Simulation summary

Task: estimate the r2SCAN+rVV10 result for tetragonal TlCm5Se8 [#82].
Answer: calculated bandgap energy 1.4 eV

Q: What does HSE06 hybrid DFT give for YPd7 [Fm-3m] (remark: without LO-TO splitting)?
A: The ω_max(Γ) is 198 cm^-1.

Task: estimate the r2SCAN meta-GGA result for RbNaCeF6 [P-31c].
Answer: E_above_hull 65 meV per atom, cohesive energy of the solid 4.78 eV per atom and volumetric mass density 3.29 g cm⁻³

Q: What does r2SCAN meta-GGA give for rhombohedral Ga2RaSb2O7 [#155]?
A: The EFG Vzz (Ra) is -5.13 ×10²¹ V/m², the (Vxx − Vyy)/Vzz at the Ra site is 0.00, the EFG Vzz (Ga) is -1.46 ×10²¹ V/m², the (Vxx − Vyy)/Vzz at the Ga site is 0.00, the modulus of the gallium nuclear quadrupole coupling e²Qq/h is 6.04 MHz and the Ga NQR frequency ν_NQR (highest line) is 3.02 MHz.

Q: What does r2SCAN+rVV10 give for monoclinic Ca3Sr2As4 [#14]?
A: The rms displacement of Sr along the a axis at 298 K is 0.113 angstrom, the rms vibrational amplitude of Sr in the b direction at 298 K is 0.106 angstrom, the rms displacement of Sr along c at 298 K is 0.102 angstrom, the rms displacement of Ca along the a axis at 298 K is 0.103 angstrom, the rms vibrational amplitude of Ca in the b direction at 298 K is 0.100 angstrom and the rms displacement of Ca along c at 298 K is 0.105 angstrom.

Q: What does r2SCAN+U+rVV10 give for monoclinic Mn5AgI12 [#12]?
A: The NN Mn–I separation is 2.87 angstrom and the NN Ag–I separation is 2.90 angstrom.

Task: estimate the r2SCAN meta-GGA result for hexagonal WTiZnBa3O9 [#186].
Answer: electron DOS mass mde 1.6 m_e, effective density of states in the conduction band at 300 K 5e+19 cm^-3, E_CB2 − E_CB1 0.13 eV, effective hole mass 2.9 m_e, effective hole mass for density of states calculations 6.8 m_e and Nv at 300 K 4.5e+20 cm^-3

Q: What does r2SCAN meta-GGA give for Mn3SiN [I4/mcm]?
A: The V/N is 11 Å^3/atom.

Task: estimate the r2SCAN+rVV10 with HSE06 band edges result for the ZrS3 (001) (P21/m)/CdZnTe2 (112) (P-4m2) [zincblende (110)] interface.
Answer: valence band offset (ZrS3 relative to CdZnTe2) -1.28 eV and conduction band offset (ZrS3 relative to CdZnTe2) -0.84 eV

Task: estimate the HSE06 hybrid DFT result for monoclinic scandium dioxide (ScO2) [#12].
Answer: calculated direct gap Eg,dir 5.407 eV

Q: What does r2SCAN+U give for the (010) surface of CrVO4-type TiPO4 [Cmcm] (ending in P over 2 O and 2 O, from the bulk band edges)?
A: The VBM depth below vacuum is 5.0 eV.

Q: What does r2SCAN meta-GGA give for orthorhombic AlAg5Sc6 [#65]?
A: The 3d orbital population per Sc atom (occupied states) is 1.8, the occupied Sc 3d band center relative to the Fermi level is -1.75 eV, the 4d orbital population per Ag atom (occupied states) is 9.7, the occupied Ag 4d band center relative to the Fermi level is -5.36 eV, the 3p orbital population per Al atom (occupied states) is 2.9 and the occupied Al 3p band center relative to the Fermi level is -2.17 eV.

Q: What does r2SCAN meta-GGA give for Mn2Pt5Zn [Pbam] (remark: metallic, and in good metals electrons carry most of the heat)?
A: The Pugh's ratio B/G is 2.55, the longitudinal acoustic velocity is 4.42 km/s, the transverse wave speed cT is 2.24 km/s, the Debye velocity is 2.51 km/s, the Debye temperature is 305 K and the minimal lattice thermal conductivity (k_min) is 0.82 W/(m·K).

Q: What does AM05 give for tetragonal NiCoV2Si2 [#115] ((001) in-plane biaxial strain of -0.5%)?
A: The density of states within about 0.2 eV of the Fermi energy is 1.069 states/eV per atom and the maximum atom-resolved spin moment is 0.000 μ_B.

Q: What does r2SCAN meta-GGA give for CaCo2B2N [I4/mmm]?
A: The interband part of Im ε(ω) at a photon energy of 0.5 eV is 43, the interband part of Im ε(ω) at a photon energy of 0.75 eV is 22, the interband part of Im ε(ω) at a photon energy of 1 eV is 22, the interband part of Im ε(ω) at a photon energy of 1.25 eV is 21, the interband part of Im ε(ω) at a photon energy of 1.5 eV is 23 and the interband part of Im ε(ω) at a photon energy of 2 eV is 19.

Q: What does r2SCAN meta-GGA give for tetragonal GaMgCa2N [#123]?
A: The fractional change in magnetic moment per fractional change in volume is 0.26 and the bulk modulus (K) is 60.0 GPa.